Calculated properties

hafnium tin sulfide HfSnS4 [#12], 119Sn Mössbauer spectroscopy; r2SCAN+rVV10; isomer shift against CaSnO3 or SnO2 (Sn): 1.07 mm/s; quadrupole splitting (Sn): -0.39 mm/s; field gradient Vzz (Sn): 4.75 ×10²¹ V/m²; field gradient's asymmetry (Sn): 0.10
strontium magnesium hydride Sr2MgH6 [#164], aluminum substitutional on magnesium (Al_{Mg}), equilibrated with the crystal's decomposition phases; r2SCAN with HSE06 band edges; formation energy with Fermi level at valence band top (charge +1): -1.88 eV; formation energy with Fermi level at valence band top (charge 0): 1.81 eV; formation energy with Fermi level at valence band top (charge -1): 5.58 eV
Ir3Sn7 [Im-3m]; DFT (r2SCAN) (remark: metallic, and in good metals electrons carry most of the heat); bulk over shear modulus: 1.74; longitudinal sound speed: 4.52 km/s; transverse sound speed: 2.58 km/s; mean sound speed: 2.86 km/s; Debye temperature: 309 K; minimum lattice thermal conductivity: 0.71 W/(m K)
calcium peroxide (CaO2) [#15], nitrogen substitutional on oxygen (N_{O}); r2SCAN with HSE06 band edges; emission width at 300 K (hole capture at charge -1): 0.83 eV